First-principles data

Q: What does r2SCAN meta-GGA give for a La gate electrode on a-Al2O3 (remark: a learned potential made the glass)?
A: The work function Φ of the detached electrode is 2.75 eV.

Q: What does r2SCAN meta-GGA give for a crystalline MoWN2 gate electrode on a-Al2O3, interfacial oxygen 4.5 nm⁻² (remark: a learned potential made the glass)?
A: The work function Φ of the detached electrode is 5.716 eV.

Task: estimate the r2SCAN meta-GGA result for a crystalline NbZr gate electrode on a-ZrO2 (remark: a learned potential made the glass).
Answer: work function Φ of the detached electrode 3.353 eV and unrelaxed W_ad 3.640 J m⁻²